Calculated properties

Compound & Space group & Case & Theory & Hole mobility along the highest-mobility axis (full matrix elements) [cm² V⁻¹ s⁻¹] & Hole weighted mobility μw (mobility × DOS mass^(3/2)) [cm² V⁻¹ s⁻¹] & Hole transport relaxation time τh [fs] & Thermopower magnitude at a hole density of 10¹⁸ cm⁻³ from the same model [μV/K] & m*_DOS,h (HSE06 bands) [m_e] \\
\hline
Rb2PtSe2 & Immm & carriers: holes & PBEsol, with HSE06's band energies & 20 & 86 & 7 & 620 & 4.70 \\